Formula  Symmetry  System  Theory  Remark  Result
HgCd2Se3  No. 9  native cadmium interstitial (Cd_i), in the growth that favours it most  r²SCAN+rVV10 with HSE06 band edges  further charges may be stable  defect formation energy with EF halfway between the VBM and CBM 0.70 eV
ZnCr2GeO6  No. 146  -  r²SCAN+U  -  hole eff. mass (ab plane) 8.6 m₀; hole effective mass along [001] 5.5 m₀
Y5SnSe5  C2/m  -  r²SCAN+rVV10  -  reflectivity at 450 nm 26 %; reflectivity at 550 nm 24 %; reflectivity at 633 nm 28 %; reflectivity at 650 nm 29 %
VGe2  No. 70  -  r2SCAN  -  E_f -0.1 eV atom⁻¹
Y3Pt4Ga2  No. 12  -  r2SCAN  -  shear modulus μ 25.3 GPa; Young's modulus (Y) 71.0 GPa; ν 0.40; D_calc 11 g/cc; hydrostatic bulk modulus 113 GPa; AU 1.6
NbV4Mo  No. 216  -  r2SCAN  -  mean atomic volume 15 A^3/atom
Cs2NpO2Cl4  No. 12  -  r²SCAN+U  -  magnetization 0.044 T
Bi2MoO6  No. 61  -  r²SCAN shifted to the HSE06 gap  -  calculated excess of the optical onset over the energy gap 0.54 eV; direct absorption edge (α = 10 μm⁻¹) 2.90 eV; direct absorption coefficient at 589 nm 2.8 per μm; ideal PCE at 0.5 μm absorber thickness (direct transitions only) 19.7 %
Er2AsCl2  No. 164  -  r²SCAN+rVV10  -  E_exfol 14.36 meV Å⁻²
Cr2PtN  No. 59  -  r2SCAN  -  Fermi-level DOS projected onto Cr 3d orbitals (per eV per Cr atom) 0.43; Fermi-level DOS projected onto Pt 5d orbitals (per eV per Pt atom) 0.39; Fermi-level DOS projected onto N 2p orbitals (per eV per N atom) 0.073
In7As3Sb4  No. 160  -  PET-MAD-S 1.6+D3(BJ) (machine-learned potential)  without LO-TO splitting  highest Γ-point phonon frequency 223 1/cm
BaAl2TeO6  P4mm  -  r2SCAN  -  calculated lowest direct bandgap 3.64 eV